DFT (r2SCAN) gives LaMg2Ga2 [I4/mmm] a shear modulus μ of 45.3 GPa, an E-modulus of 108 GPa, a Poisson's ratio of 0.19, a density of 4.74 g cm⁻³, a bulk modulus of 59.0 GPa and a universal elastic anisotropy index of 0.19.

DFT (r2SCAN) gives Bi6MgO8(SO4)2 [C2] an energy above the convex hull of 0.0 meV/atom, an atomisation energy per atom of 4.26 eV atom⁻¹, a density of 7.28 g cm⁻³ and a formation energy with SOC of -1.485 eV atom⁻¹.

DFT (r2SCAN) gives Sr<sub>4</sub>Cu<sub>3</sub>Al [Pmm2] a Cu 3d orbital occupancy per atom of 9.9, an E<sub>F</sub>-referenced center of mass of the occupied Cu 3d partial DOS of -2.94 eV, an Al 3p orbital occupancy per atom of 3.1 and an E<sub>F</sub>-referenced center of mass of the occupied Al 3p partial DOS of -1.55 eV.

SevenNet-0 (machine-learned potential) gives KNaTa<sub>2</sub>O<sub>6</sub> [Amm2] an average volume per atom of 12.9 Å³ per atom.

DFT (r2SCAN) predicts that CaLaPt2Si2 [P-3m1] (remark: metallic, and in good metals electrons carry most of the heat) has a B/G ratio of 2.90, a longitudinal wave speed c<sub>L</sub> of 4.20 km s⁻¹, a shear sound velocity of 2.04 km s⁻¹, a Debye sound velocity v<sub>D</sub> of 2.29 km s⁻¹, a T<sub>D</sub> of 245 K and a lower limit of lattice thermal conductivity of 0.59 W/(m·K).

DFT (r2SCAN) predicts that Cd6GeO8 [Fm-3m] has a max. principal κ<sub>L</sub> (300 K, BTE, r2SCAN) of 4.98 W/(m·K).

DFT (r2SCAN) predicts that Nb2SiO5 [C2/c] has a density of 5.09 g cm⁻³, an E<sub>hull</sub> (compound itself excluded from the hull) of 59 meV/atom and an atomisation energy per atom of 6.66 eV atom⁻¹.

DD-RSH-CAM gives Se-site F in Ge<sub>4</sub>Se<sub>9</sub> [Pca2<sub>1</sub>] (site 4a at 0.15 0.34 0.48) a ZPL position for electron capture by a center of charge +1 of 1.57 eV, an E<sub>rel</sub> (e⁻ capture at q = +1) of 1.22 eV, a mean phonon energy ħω for electron capture at q = +1 of 14 meV, a Huang–Rhys factor (lower bound) for electron capture in the +1 charge state of 90.1 and a classical activation energy for non-radiative electron capture by a centre of charge +1 of 0.03 eV.

r²SCAN+rVV10 with HSE06 band edges predicts that an In<sub>2</sub>O<sub>3</sub> (110)/Lu<sub>2</sub>O<sub>3</sub> (110) junction has a valence band lineup (film measured from the substrate) of -0.0338 eV and a conduction band lineup (film measured from the substrate) of -3.15 eV.

DFT (r2SCAN) predicts that Hf<sub>2</sub>IrAl<sub>8</sub> [P4/mmm] has a B<sub>0</sub> of 123 GPa.

DFT (r2SCAN) gives HfSe [P6<sub>3</sub>/mmc] an unscreened Drude plasma energy of 3.58 eV, a lowest plasmon energy of 20.63 eV, a solar absorptivity of the opaque material of 47 %, a T<sub>vis</sub> of a 10 nm film of 28 %, a width of the energy range where the principal components of Re ε differ in sign of 0.00 eV and an interband ε<sub>2</sub> averaged over 800–2500 nm of 31.

r²SCAN+U predicts that TlCuAsO<sub>4</sub> [C2/c] has a Néel temperature of 21 K, a magnetic transition temperature from mean-field theory (MFT) of 113 K, a Weiss temperature θ<sub>W</sub> of -108 K, a width of the magnon spectrum of 59 meV and a maximum spin-wave velocity of 31 km s⁻¹.

r²SCAN+rVV10 gives Cd (0001)/Be<sub>2</sub>C (111) a shortest distance across the interface of 2.83 Å and an interfacial dipole energy of 0.775 eV.

hybrid DFT (HSE06) gives SrAlTaO5 [C2/c] a theoretical smallest valence-to-conduction band separation at the same k-point of 5.63 eV, a theoretical band gap with SOC of 5.47 eV and a theoretical spin-orbit-corrected direct band-gap energy of 5.57 eV.

r²SCAN with HSE06 band edges predicts that Co on Zr's site in Ca3ZrSi2O9 [P21/c] has an E<sub>ZPL</sub> (hole capture, initial charge -2) of 3.69 eV, a relaxation energy for hole capture in charge state -2 of 1.20 eV, a mean phonon energy ħω for hole capture at q = -2 of 64 meV, a lower-bound estimate of the Huang–Rhys parameter S for hole trapping in charge state -2 of 18.8, a classical barrier ΔE<sub>b</sub> for non-radiative hole capture in the -2 charge state of 1.29 eV and an emission maximum assuming radiative hole capture by a center of charge -2 of 2.49 eV.

DFT (r2SCAN) predicts that ZrCoIrGa [F-43m] has a largest spin magnetic moment in an atom-centered sphere of 1.52 μB.